At the hybrid DFT (HSE06) level, LaPdCuLi (#160) shows a cell volume V (hexagonal axes, Z = 3) of 246.2 Å³. According to DFT (r2SCAN), FeSiB (#63) has a cell volume of 119.6 Å³ and a number of formula units Z of 4. According to DFT (r2SCAN), Co$_2$Cr$_3$O$_{12}$ (#198) has a cell volume V (68 atoms) of 948.6 Å³. At the DFT (r2SCAN) level, LaIr2P (P6222) shows a unit cell volume (12 atoms) of 225.7 Å³. According to hybrid DFT (HSE06), La$_5$AsP$_3$ (#8) has a volume of the unit cell (Z = 2) of 549.5 Å³ and a volume per atom of 30.53 Å³. At the DFT (PBE) level, Bi$_2$CuO$_4$ (#139) shows a volume of the unit cell of 198.0 Å³ and a number of atoms in the cell of 14. According to WC, B1 MgTe has a unit cell volume (8 atoms) of 210.6 Å³. At the r2SCAN+rVV10 level, Rb$_3$Sc$_2$NpTe$_6$ (#12) shows a cell volume V (Z = 2) of 848.9 Å³ and a volume per atom of 35.37 Å³. At the MACE-MPA-0 (machine-learned potential) level, CeO$_2$ (#141) shows a unit-cell volume of 219.1 Å³, a number of atoms in the cell of 12 and a volume per atom of 18.26 Å³. At the DFT (r2SCAN) level, HfAuIn (I4/mmm) shows a unit cell volume (Z = 4) of 261.3 Å³ and a volume per atom of 21.78 Å³. According to r2SCAN+rVV10, Tl$_3$BiTe$_3$ (#161) has a conventional cell volume (hexagonal axes) of 1423 Å³, a number of formula units Z of 6 and a volume per atom of 33.87 Å³. According to MACE-MPA-0 (machine-learned potential), Cd$_4$Mn$_6$TeS$_3$Se$_6$ (#6) has a conventional cell volume of 546.0 Å³, a number of formula units Z of 1 and a volume per atom of 27.30 Å³. At the hybrid DFT (HSE06) level, SnPb$_3$Se$_2$Te$_2$ (#42) shows a unit cell volume (32 atoms) of 1033 Å³ and a volume per atom of 32.29 Å³. According to DFT (r2SCAN), Ca$_2$NiCu$_2$ (#71) has a unit cell volume (Z = 2) of 191.2 Å³. According to DFT-LDA, Fe$_2$B$_2$O$_5$ (#2) has a volume of the conventional unit cell of 163.1 Å³, a number of formula units Z of 2 and a volume per atom of 9.060 Å³. According to r2SCAN+rVV10, Rb$_2$CaThS$_4$ (#10) has a unit cell volume (8 atoms) of 229.7 Å³ and a volume per atom of 28.72 Å³. According to DFT (r2SCAN), Rh3Pt4Zn2 (C2/m) has a volume of the conventional unit cell (18 atoms) of 258.1 Å³. According to DFT (PBEsol), BaCuZnAl (#160) has a unit cell volume (hexagonal axes) of 278.8 Å³, a number of formula units Z of 3 and a volume per atom of 23.23 Å³. According to SCAN+rVV10, ZrSnSe$_4$ (#10) has a conventional cell volume (6 atoms) of 159.6 Å³ and a volume per atom of 26.59 Å³. According to DFT (r2SCAN), Ni3SnC (Pm-3m) has a unit cell volume of 57.25 Å³ and a number of formula units Z of 1. According to hybrid DFT (HSE06), LiSnI$_3$ (#148) has a unit cell volume (hexagonal axes, 30 atoms) of 1116 Å³ and a volume per atom of 37.21 Å³. According to DFT (r2SCAN), MgNb2B5 (R-3m) has a volume of the unit cell (hexagonal axes) of 483.8 Å³ and a number of formula units Z of 6. At the DFT (r2SCAN) level, ZrTi$_5$C$_6$ (#12) shows a volume of the conventional unit cell (Z = 2) of 255.7 Å³. At the r2SCAN+U level, Cs$_2$NiPdF$_6$ (#160) shows a conventional cell volume (hexagonal axes, Z = 6) of 1015 Å³.